Computed values

Crystal	Symmetry	Theory	Shear modulus [GPa]	Young's modulus [GPa]	Negative ratio of transverse to axial strain	ρ [g cm⁻³]	Bulk modulus B [GPa]	Universal anisotropic index
HfS4Ti	P2/m	r2SCAN+rVV10	28.8	69.7	0.21	4.71	31.2	4.7